DFT results

r2SCAN predicts that InScLa6 (space group P4/mmm) has a unit cell volume of 270.4 Å³ and a number of atoms in the cell of 8.

PET-OMat-S (machine-learned potential) gives SmLiSe2 (space group R-3m) a unit cell volume (hexagonal axes) of 292.3 Å³ and a number of formula units Z of 3.

PBEsol predicts that Sn2Ag6Ca (space group P4/mmm) has a unit cell volume (9 atoms) of 186.4 Å³ and a volume per atom of 20.71 Å³.

r²SCAN+rVV10 predicts that WCl6 (space group R3m) has a unit cell volume (hexagonal axes) of 680.0 Å³, a number of atoms in the cell of 21 and a volume per atom of 32.38 Å³.

r²SCAN+rVV10 predicts that FrGeCl3 (space group R3m) has a unit cell volume (hexagonal axes) of 471.9 Å³ and a number of formula units Z of 3.

PET-OMat-S (machine-learned potential) predicts that PbSnMn (space group Ima2) has a unit cell volume (Z = 4) of 258.3 Å³.

PBEsol predicts that HfTaW2Si4C8 (space group Cm) has a unit cell volume of 382.8 Å³, a number of formula units Z of 2 and a volume per atom of 11.96 Å³.

PBEsol predicts that tetragonal Mo5Si3 (space group I4/mcm) has a unit cell volume (Z = 4) of 449.9 Å³.

TPSS gives InCuAuPd (space group Pmmm) a unit cell volume of 63.98 Å³ and a number of formula units Z of 1.

HSE06 predicts that HfZr2Ga4 (space group Immm) has a unit cell volume (Z = 2) of 259.4 Å³.

r²SCAN+rVV10 predicts that ordered MgSnSe1.5Te0.5 (space group Amm2) has a unit cell volume of 421.9 Å³, a number of atoms in the cell of 16 and a volume per atom of 26.37 Å³.

r²SCAN+rVV10 gives CrB-type NbB a unit cell volume of 90.88 Å³ and a number of formula units Z of 4.

PET-MAD-S 1.6 (machine-learned potential) predicts that HfIr (space group P4/mmm) has a unit cell volume of 34.58 Å³ and a number of formula units Z of 1.

PBEsol gives ZnPtCoTi (space group I-4m2) a unit cell volume (8 atoms) of 106.9 Å³.

MACE-MPA-0 (machine-learned potential) gives MoCrC2 (space group R-3m) a unit cell volume (hexagonal axes) of 112.2 Å³, a number of atoms in the cell of 12 and a volume per atom of 9.347 Å³.

SevenNet-0 (machine-learned potential) gives MoCu3 (space group Fm-3m) a unit cell volume (16 atoms) of 206.8 Å³.

r2SCAN predicts that MoZr2Y12CaO24 (space group P-1) has a unit cell volume of 587.2 Å³, a number of formula units Z of 1 and a volume per atom of 14.68 Å³.

r2SCAN predicts that chalcopyrite SnCdSb2 has a unit cell volume of 559.7 Å³, a number of atoms in the cell of 16 and a volume per atom of 34.98 Å³.

PBEsol gives Al2ScPd3 (space group P4/mmm) a unit cell volume of 90.80 Å³ and a number of atoms in the cell of 6.

SevenNet-l3i5 (machine-learned potential) predicts that CGeSi4 (space group Imm2) (remark: doubtful: it relaxed to a cell whose proportions differ from the given one's by over 8%) has a unit cell volume (Z = 2) of 206.8 Å³ and a volume per atom of 17.23 Å³.

PBEsol predicts that AlGaAs2 (space group P3m1) has a unit cell volume of 91.96 Å³ and a number of formula units Z of 1.

r²SCAN+rVV10 predicts that C4H8N4 (space group P21/c) has a unit cell volume of 531.8 Å³ and a number of formula units Z of 4.

PBEsol predicts that CuAuBa2 (space group R3m) has a unit cell volume (hexagonal axes, Z = 3) of 432.6 Å³.

r²SCAN+U gives CrFeBa2O5 (space group P-3m1) a unit cell volume of 576.7 Å³, a number of atoms in the cell of 36 and a volume per atom of 16.02 Å³.

r2SCAN gives Al4Ag (space group I4/mmm) a unit cell volume (10 atoms) of 161.7 Å³ and a volume per atom of 16.17 Å³.

PBEsol predicts that Zn3Sr3SeTeS4 (space group C2) has a unit cell volume (48 atoms) of 1142 Å³.

r²SCAN+rVV10 gives TaSr3As4 (space group Pnma) a unit cell volume of 894.4 Å³ and a number of formula units Z of 4.

r2SCAN predicts that Mg5O3 (space group P-3m1) has a unit cell volume (80 atoms) of 986.4 Å³.

MACE-MPA-0 (machine-learned potential) predicts that FeRuTa2 (space group P4/mmm) has a unit cell volume of 60.34 Å³, a number of formula units Z of 1 and a volume per atom of 15.08 Å³.

MACE-MPA-0 (machine-learned potential) predicts that PdNi2 (space group P2/m) has a unit cell volume of 75.13 Å³, a number of atoms in the cell of 6 and a volume per atom of 12.52 Å³.

WC gives rock-salt AlP (space group Fm-3m) a unit cell volume of 128.4 Å³, a number of formula units Z of 4 and a volume per atom of 16.05 Å³.

PBE gives rutile GeO2 a unit cell volume (Z = 2) of 58.93 Å³.